| crystal | symmetry | functional | result |
|---|---|---|---|
| K2SeSO8 | P1 | MACE-MPA-0 (machine-learned potential) | transverse speed of sound in a polycrystal 1.740 km/s; elastic Debye temperature 222.7 K |
| Ba2YCu3O7 | Pmmm | r2SCAN meta-GGA | interband ε2 (3 eV) 2.8; interband ε2 (5 eV) 1.9 |
| rhombohedral LaOF | - | r2SCAN meta-GGA | magnetic moment 0.0 μB per atom |
| V3Cr2Al2 | R-3m | r2SCAN meta-GGA | magnetisation 0.15 T; spin polarisation at Fermi level 53 % |